Calculations on SmAlGe2O7 [P21/c] with HSE06 hybrid DFT (remark: 4f moments left out) yield a total magnetic moment per formula unit of 0.00 μB.
With r2SCAN meta-GGA, we obtain for N₃ReTa₄ [Amm2, orthorhombic] a net magnetic moment of 0.00 μB per formula unit.
Calculations on Ge₄Ni₁₅V [P4/mmm, tetragonal] with r2SCAN meta-GGA yield a net moment per formula unit of 0.00 μB.
With r²SCANh, we obtain for As₂MgN₂Th₂Zn [P-4m2, tetragonal] a net moment of 0.00 μB/formula unit.
With r2SCAN meta-GGA, we obtain for Ag₃O₃Sc [P-1, triclinic] a magnetic moment per formula unit of 0.00 μB.
Calculations on orthorhombic AlO₃Tm with r2SCAN meta-GGA (remark: 4f moments left out) yield a total magnetic moment of 0.00 μB per formula unit.
With AM05, we obtain for InMnNi₂ [Fm-3m, cubic] a magnetic moment per formula unit of 4.2 μB.
With HSE06 hybrid DFT, we obtain for Ga₆InN₇ [I-4m2, tetragonal] a total magnetic moment of 0.00 μB per formula unit.